BaIn2Te4 (Cccm) by r2SCAN+rVV10 => vibrational contribution to the entropy at 50 K 72.8 J/(mol K), vibrational contribution to the entropy at 100 K 158.2 J/(mol K), vibrational contribution to the entropy at 200 K 267.4 J/(mol K), vibrational contribution to the entropy at 298 K 334.6 J/(mol K), vibrational contribution to the entropy at 600 K 455.0 J/(mol K), vibrational contribution to the entropy at 1000 K 543.9 J/(mol K)